First-principles data

Calculations on C11H12O2 in #2 with r2SCAN+rVV10 yield a mean Bader charge (C) of 0.14 e, a mean Bader charge (H) of 0.08 e and a mean Bader charge (O) of -1.24 e. With r2SCAN, we obtain for Li8Sb2S in #71 a mean Bader charge (Li) of 0.87 e, a mean Bader charge (Sb) of -2.54 e and a mean Bader charge (S) of -1.86 e. With r2SCAN, we obtain for MgNb3Se6 in #182 a mean Bader charge (Mg) of 1.69 e, a mean Bader charge (Nb) of 1.43 e and a mean Bader charge (Se) of -0.99 e. With r2SCAN+U, we obtain for SrFeF6 in #166 a mean Bader charge (Sr) of 1.78 e, a mean Bader charge (Fe) of 2.22 e and a mean Bader charge (F) of -0.67 e. Calculations on BaCuSn2 in Cmcm with r2SCAN yield a mean Bader charge (Ba) of 1.19 e, a mean Bader charge (Cu) of -0.40 e and a mean Bader charge (Sn) of -0.39 e. With r2SCAN, we obtain for FeRhPdCu in #216 a mean Bader charge (Fe) of 0.76 e, a mean Bader charge (Rh) of -0.45 e, a mean Bader charge (Pd) of -0.46 e and a mean Bader charge (Cu) of 0.16 e. Calculations on Ti8In2C3N3 in #164 with r2SCAN yield a mean Bader charge (Ti) of 1.63 e, a mean Bader charge (In) of -0.83 e, a mean Bader charge (C) of -1.92 e and a mean Bader charge (N) of -1.87 e. With r2SCAN, we obtain for CaNiIn in #12 a mean Bader charge (Ca) of 1.34 e, a mean Bader charge (Ni) of -0.80 e and a mean Bader charge (In) of -0.54 e. With r2SCAN, we obtain for V5Cr4Zn in P4/mmm a mean Bader charge (V) of 0.51 e, a mean Bader charge (Cr) of -0.45 e and a mean Bader charge (Zn) of -0.75 e. Calculations on CuGa2AsSe2 in #36 with r2SCAN yield a mean Bader charge (Cu) of 0.31 e, a mean Bader charge (Ga) of 0.91 e, a mean Bader charge (As) of -0.57 e and a mean Bader charge (Se) of -0.78 e. With r2SCAN+rVV10, we obtain for KYS2 in R-3m a mean Bader charge (K) of 0.80 e, a mean Bader charge (Y) of 2.04 e and a mean Bader charge (S) of -1.42 e. With r2SCAN+U, we obtain for Be3Mn4Ge3O12S in #218 a mean Bader charge (Be) of 1.77 e, a mean Bader charge (Mn) of 1.47 e, a mean Bader charge (Ge) of 2.47 e, a mean Bader charge (O) of -1.44 e and a mean Bader charge (S) of -1.30 e. Calculations on LiRhCd2 in #225 with r2SCAN yield a mean Bader charge (Li) of 0.86 e, a mean Bader charge (Rh) of -0.83 e and a mean Bader charge (Cd) of -0.01 e. With r2SCAN+rVV10, we obtain for K2TlNpS4 in #10 a mean Bader charge (K) of 0.81 e, a mean Bader charge (Tl) of 0.63 e, a mean Bader charge (Np) of 2.02 e and a mean Bader charge (S) of -1.07 e. With r2SCAN, we obtain for TiIrPt2 in P4/mmm a mean Bader charge (Ti) of 1.68 e, a mean Bader charge (Ir) of -0.50 e and a mean Bader charge (Pt) of -0.59 e. With r2SCAN, we obtain for Li4PbCrO6 in #5 a mean Bader charge (Li) of 0.90 e, a mean Bader charge (Pb) of 2.07 e, a mean Bader charge (Cr) of 2.04 e and a mean Bader charge (O) of -1.29 e. With r2SCAN, we obtain for BaGaPaO5 in C2/c a mean Bader charge (Ba) of 1.63 e, a mean Bader charge (Ga) of 1.92 e, a mean Bader charge (Pa) of 2.98 e and a mean Bader charge (O) of -1.31 e. Calculations on LaPd4As2 in #136 with r2SCAN yield a mean Bader charge (La) of 1.63 e, a mean Bader charge (Pd) of -0.21 e and a mean Bader charge (As) of -0.40 e. Calculations on Rb2CeCl8 in C2/m with r2SCAN+rVV10 yield a mean Bader charge (Rb) of 0.89 e, a mean Bader charge (Ce) of 2.22 e and a mean Bader charge (Cl) of -0.50 e. Calculations on Y6C2TeSe3 in C2/m with r2SCAN yield a mean Bader charge (Y) of 1.77 e, a mean Bader charge (C) of -2.39 e, a mean Bader charge (Te) of -1.40 e and a mean Bader charge (Se) of -1.48 e. Calculations on Sr2Ga3Ge in #69 with r2SCAN yield a mean Bader charge (Sr) of 1.38 e, a mean Bader charge (Ga) of -0.56 e and a mean Bader charge (Ge) of -1.07 e. Calculations on Cs2RbBi in #194 with r2SCAN+rVV10 yield a mean Bader charge (Cs) of 0.62 e, a mean Bader charge (Rb) of 0.66 e and a mean Bader charge (Bi) of -1.90 e. With r2SCAN, we obtain for Y2NiAg in #11 a mean Bader charge (Y) of 1.54 e, a mean Bader charge (Ni) of -1.58 e and a mean Bader charge (Ag) of -1.51 e. With r2SCAN, we obtain for Ba2Pt3AgGe4 in P-4m2 a mean Bader charge (Ba) of 1.28 e, a mean Bader charge (Pt) of -1.02 e, a mean Bader charge (Ag) of -0.20 e and a mean Bader charge (Ge) of 0.17 e. With r2SCAN+rVV10, we obtain for AsP3 in #6 a mean Bader charge (As) of 0.21 e and a mean Bader charge (P) of -0.07 e. With r2SCAN+rVV10, we obtain for C10H10Br2Cl4CuN2 in #2 a mean Bader charge (N) of -1.36 e, a mean Bader charge (H) of 0.22 e, a mean Bader charge (Cu) of 0.97 e, a mean Bader charge (C) of 0.21 e, a mean Bader charge (Br) of 0.00 e and a mean Bader charge (Cl) of -0.65 e. Calculations on Ga3AsTe2Se in #8 with r2SCAN+rVV10 yield a mean Bader charge (Ga) of 0.78 e, a mean Bader charge (As) of -0.73 e, a mean Bader charge (Te) of -0.44 e and a mean Bader charge (Se) of -0.72 e. Calculations on cubic Laves phase ZrCo2 with r2SCAN yield a mean Bader charge (Zr) of 1.41 e and a mean Bader charge (Co) of -0.70 e. Calculations on Ca2TaVO6 in #14 with r2SCAN+U yield a mean Bader charge (Ca) of 1.60 e, a mean Bader charge (Ta) of 2.97 e, a mean Bader charge (V) of 1.98 e and a mean Bader charge (O) of -1.36 e. Calculations on C32H32N6O2 in #2 with r2SCAN+rVV10 yield a mean Bader charge (C) of 0.22 e, a mean Bader charge (H) of 0.09 e, a mean Bader charge (O) of -1.24 e and a mean Bader charge (N) of -1.24 e. Calculations on La3Mg2Pt2AuIn in #38 with r2SCAN yield a mean Bader charge (La) of 1.43 e, a mean Bader charge (Mg) of 1.39 e, a mean Bader charge (Pt) of -2.18 e, a mean Bader charge (Au) of -2.46 e and a mean Bader charge (In) of -0.25 e. Calculations on Ba3Pb2TeO9 in #2 with r2SCAN yield a mean Bader charge (Ba) of 1.61 e, a mean Bader charge (Pb) of 1.76 e, a mean Bader charge (Te) of 3.34 e and a mean Bader charge (O) of -1.30 e.